Calculated properties

At the r2SCAN+rVV10 and r2SCAN level, C<sub>6</sub>H<sub>6</sub>CaCl<sub>2</sub>N<sub>2</sub>O [Pc, no. 7] shows a peak center of the strongest Raman line of 73 cm⁻¹, an area fraction of the most intense Raman line in per cent of 13, a scattering efficiency of the strongest Raman line of 110 ×10⁻⁹ per cm per sr, a Raman efficiency (total) of 800 ×10⁻⁹ per cm per sr and an isotropic average of the electronic dielectric tensor of 2.65.
At the HSE06 level, CuFeCr4Se8 [F-43m] shows a high-frequency dielectric constant of 12.7, a refractive index of 3.56, a linear birefringence of 0.000, a reflectance R (hν < E<sub>g</sub>) of 0.315 and an electronic polarizability of 54.1 Å³ per formula unit.
According to r2SCAN, Eu3 Na1 O16 S4 [Pm, no. 6] has a europium 5d density of states at the Fermi energy per eV per europium atom of 0.013, a europium 4f density of states at the Fermi energy per eV per europium atom of 4.97, a sulfur 3p density of states at the Fermi energy per eV per sulfur atom of 0.003 and an oxygen 2p density of states at the Fermi energy per eV per oxygen atom of 0.010.
According to r2SCAN, monazite-type bismuth orthophosphate [P2<sub>1</sub>/c, no. 14] has an electric field gradient V<sub>zz</sub> at Bi of -6.41 ×10²¹ V/m², an EFG asymmetry parameter η at the Bi site of 0.79, a magnitude of C<sub>Q</sub>(Bi) of 65.4 MHz, a highest nuclear quadrupole resonance frequency of bismuth of 10.3 MHz, an electric field gradient V<sub>zz</sub> at P of 2.12 ×10²¹ V/m² and an EFG asymmetry parameter η at the P site of 0.79.